First-principles data

* HfZrAu2Ga2 (P-6m2): r2SCAN meta-GGA E_hull 0.0 meV/atom, atomisation energy per atom 4.74 eV per atom, density of states at the Fermi level 0.29 per eV per atom, unrenormalized Sommerfeld coefficient γ_0 4.14 mJ/(mol K²), calculated density 12.12 g/cc, formation energy with SOC -0.675 eV per atom
* CrFeO12V4 (C2, no. 5): r2SCAN+U S_vib(50 K) 18 J/(mol K), S_vib(100 K) 72 J/(mol K), S_vib(200 K) 203 J/(mol K), S_vib(298 K) 319 J/(mol K), S_vib(600 K) 578 J/(mol K), S_vib(1000 K) 794 J/(mol K)
* a-In-Al-O (cation ratio In:Al = 95:5): r2SCAN+rVV10 (remark: a learned potential made the glass) vibrational entropy (300 K) 2.68 k_B per atom, ZPE 61.1 meV/atom
* CaIn (Cmmm, no. 65): r2SCAN meta-GGA E_hull 0.0 meV/atom, atomisation energy per atom 2.82 eV per atom, density of states at the Fermi level 0.39 per eV per atom, unrenormalized Sommerfeld coefficient γ_0 1.86 mJ/(mol K²), calculated density 4.56 g/cc
* CeMg12 (I4/mmm, no. 139): r2SCAN meta-GGA E_hull 0.0 meV/atom, atomisation energy per atom 1.93 eV per atom, density of states at the Fermi level 0.40 per eV per atom, unrenormalized Sommerfeld coefficient γ_0 12.3 mJ/(mol K²), calculated density 2.29 g/cc
* PtTi (R-3m, no. 166): PBEsol+DMFT coefficient of the T-linear term in the electronic heat capacity 7.500 mJ/(mol K²)
* CHf4N3 (Cmmm, no. 65): DFT (PBEsol) frequency of the lowest Γ-point optical mode (negative values denote imaginary frequencies) 113.1 cm^-1, linear CTE α_avg (300 K) 5.811 ppm/°C, overall Grueneisen parameter (T = 300 K) 1.753, C_p(300 K) 157.28 J/(mol K), entropy S at T = 298.15 K 167.28 J/(mol K)
* PdZnO2 (R-3m): PBEsol+DMFT coefficient of the T-linear term in the electronic heat capacity 6.552 mJ/(mol K²)
* Cu7La2Rh3 (P2/m, no. 10): r2SCAN meta-GGA E_hull 2 meV/atom, atomisation energy per atom 4.62 eV per atom, density of states at the Fermi level 0.39 per eV per atom, unrenormalized Sommerfeld coefficient γ_0 10.9 mJ/(mol K²), calculated density 9.01 g/cc
* Sc6Pd5Sb (Cmmm): r2SCAN meta-GGA E_hull 57 meV/atom, atomisation energy per atom 4.82 eV per atom, density of states at the Fermi level 0.45 per eV per atom, unrenormalized Sommerfeld coefficient γ_0 12.7 mJ/(mol K²), calculated density 6.83 g/cc, formation energy with SOC -0.884 eV per atom
* Au4CaMgZn2 (R-3m, no. 166): r2SCAN meta-GGA E_hull 69 meV/atom, atomisation energy per atom 3.04 eV per atom, density of states at the Fermi level 0.31 per eV per atom, unrenormalized Sommerfeld coefficient γ_0 5.92 mJ/(mol K²), calculated density 10.95 g/cc, formation energy with SOC -0.486 eV per atom
* FeGaMn4 (C2/m, no. 12): PBEsol+DMFT coefficient of the T-linear term in the electronic heat capacity 77.88 mJ/(mol K²)